Simulation summary

Formula; Symmetry; Functional; Result
tetragonal intermetallic LaYAuZn; No. 99; r²SCAN; "La 5d orbital occupancy per atom 2.5; normalized first moment of the occupied La 5d projected density of states about EF -1.80 eV; La 4f orbital occupancy per atom 0.2; normalized first moment of the occupied La 4f projected density of states about EF -1.34 eV; Y 4d orbital occupancy per atom 2.3; normalized first moment of the occupied Y 4d projected density of states about EF -2.25 eV"
monoclinic Cs3GeS3; No. 12; r2SCAN+rVV10; "Cs 5p orbital occupancy per atom 6.0; Cs 5p-band center vs. VBM (occupied states) -8.26 eV; Ge 4s orbital occupancy per atom 1.2; Ge 4s-band center vs. VBM (occupied states) -9.02 eV; Ge 4p orbital occupancy per atom 2.3; S 3p orbital occupancy per atom 5.0"